First-principles data

Formula & Symmetry & Theory & Remark & Result \\
\hline
CoCuSb & F-43m & r²SCAN & - & unit cell volume 199.9 Å³; number of atoms in the cell 12; volume per atom 16.66 Å³ \\
Ruddlesden–Popper Cs2CdCl4 & I4/mmm & PBE+D3(BJ) & - & unit cell volume 471.0 Å³; number of formula units Z 2 \\
Be4P6N12Te & I-43m & r²SCAN & - & unit cell volume (46 atoms) 497.7 Å³ \\
CdF$_{3}$HMg & Cmcm & PET-OMat-S (machine-learned potential) & - & unit cell volume (Z = 4) 314.2 Å³ \\
AlTiZr$_{2}$ & Fm-3m & r²SCAN & doubtful & unit cell volume 322.2 Å³; number of atoms in the cell 16 \\
CaGa & Cmcm & r²SCAN & - & unit cell volume (8 atoms) 207.8 Å³ \\
FeTi$_{3}$ & Immm & r²SCAN & - & unit cell volume (8 atoms) 118.6 Å³ \\
AuBa$_{2}$In$_{3}$ & Cm & GGA-PBEsol & - & unit cell volume 355.6 Å³; number of formula units Z 2; volume per atom 29.63 Å³ \\
Bi2In3SbTe9 & Cm & r2SCAN+D3(BJ) & - & unit cell volume (30 atoms) 988.1 Å³; volume per atom 32.94 Å³ \\
Al$_{2}$BaIn$_{2}$ & I4/mmm & r2SCAN+rVV10 & - & unit cell volume 262.6 Å³; number of atoms in the cell 10 \\
cuprous cyanide & R3m & HSE06+D3 & - & unit cell volume (hexagonal axes) 166.0 Å³; number of formula units Z 3; volume per atom 18.45 Å³ \\
FeLu$_{4}$Zn$_{3}$ & P4/mmm & PET-OMat-S (machine-learned potential) & - & unit cell volume 162.4 Å³; number of atoms in the cell 8 \\
Pb$_{2}$Se$_{3}$Sn & I4/mmm & MACE-MPA-0 (machine-learned potential) & - & unit cell volume 352.5 Å³; number of atoms in the cell 12 \\
Al$_{2}$Ni$_{2}$O$_{6}$Sr & I4/mcm & PBE+U & - & unit cell volume (Z = 4) 629.6 Å³ \\
C$_{6}$Co$_{4}$Lu$_{5}$Ni$_{15}$ & P6/mmm & GGA-PBE & - & unit cell volume 349.5 Å³; number of formula units Z 1 \\
AsBSi$_{2}$ & I-42d & GGA-PBEsol & - & unit cell volume 258.6 Å³; number of atoms in the cell 16 \\